{"compound": "orthorhombic BiFr9Sb2", "space_group": "#71", "method": "HSE06", "theoretical band gap [eV]": 0.32}
{"compound": "trigonal As2La3S (11-20) surface", "space_group": "#164", "system": "12.8 Å thick film", "method": "HSE06", "theoretical band gap [eV]": 0.00}
{"compound": "tetragonal Ce2Ni3Si4Zn", "space_group": "#115", "method": "HSE06", "theoretical band gap [eV]": 0.00}
{"compound": "monoclinic CdCeNa2O4", "space_group": "#10", "method": "HSE06", "theoretical band gap [eV]": 3.87}
{"compound": "monoclinic Bi3ClO4", "space_group": "#15", "method": "GW (G0W0 from r2SCAN)", "theoretical band gap [eV]": 4.01, "expt.": "optical gap = 2.79 eV (powder, indirect)"}
{"compound": "1T-vanadium(IV) selenide", "method": "r2SCAN+rVV10", "theoretical band gap [eV]": 0.00}
{"compound": "monoclinic ordered Cd0.5Hg0.5Se", "space_group": "#8", "method": "GW (G0W0 from r2SCAN)", "theoretical band gap [eV]": 0.47}
{"compound": "tetragonal ordered SrSe0.5S0.5", "space_group": "#123", "method": "HSE06", "theoretical band gap [eV]": 3.22}
{"compound": "monoclinic AsLa4PtS2", "space_group": "#10", "method": "r2SCAN+rVV10", "theoretical band gap [eV]": 0.00}
{"compound": "cubic Co3O12Rh4", "space_group": "#204", "method": "HSE06", "theoretical band gap [eV]": 0.00}
{"compound": "tetragonal Ir3La2P4Pt", "space_group": "#115", "method": "r²SCAN", "theoretical band gap [eV]": 0.00}
{"compound": "monoclinic BaBr4Pu", "space_group": "#15", "method": "HSE06", "theoretical band gap [eV]": 1.33}
{"compound": "orthorhombic Al4CoIrNi2", "space_group": "#69", "method": "r²SCAN", "theoretical band gap [eV]": 0.00}
{"compound": "monoclinic CaCuGaMg", "space_group": "#12", "method": "r²SCAN", "theoretical band gap [eV]": 0.00}
{"compound": "monoclinic Mo6NbW3 (010) surface", "space_group": "#11", "system": "6.7 Å thick film", "method": "HSE12s", "theoretical band gap [eV]": 0.00}
{"compound": "Nb2InC", "space_group": "R3m", "method": "HSE06", "theoretical band gap [eV]": 0.00, "expt.": "Nb2InC (P63/mmc): band gap = 0 eV (a metal, no gap)"}
{"compound": "monoclinic ordered In0.6Ga0.4P0.4Sb0.6", "space_group": "#5", "system": "under biaxial strain of +0.8% in the (010) plane", "method": "PBEsol", "remark": "doubtful: the gap is so narrow that the bands may be crossed or inverted", "theoretical band gap [eV]": 0.08}
{"compound": "SrPr2Se4", "space_group": "I-42d", "method": "HSE06", "remark": "4f levels left out", "theoretical band gap [eV]": 2.51}
{"compound": "CsK2Ag3C6", "space_group": "C2/m", "method": "LDA", "theoretical band gap [eV]": 2.52}
{"compound": "cubic IrLuZn4", "space_group": "#216", "method": "r²SCAN", "theoretical band gap [eV]": 0.73}
{"compound": "tetragonal Ag2InMg2 (100) surface", "space_group": "#127", "system": "7.5 Å thick film", "method": "PBEsol", "theoretical band gap [eV]": 0.00}
{"compound": "triclinic HNaP", "space_group": "#1", "method": "r²SCAN", "theoretical band gap [eV]": 2.33}
{"compound": "sulvanite Cu3NbS4", "space_group": "P-43m", "system": "on the r2SCAN structure", "method": "DD-r2SCANH with spin-orbit coupling", "theoretical band gap [eV]": 2.87}
{"compound": "orthorhombic La3S6Sn", "space_group": "#36", "method": "HSE06", "theoretical band gap [eV]": 0.00}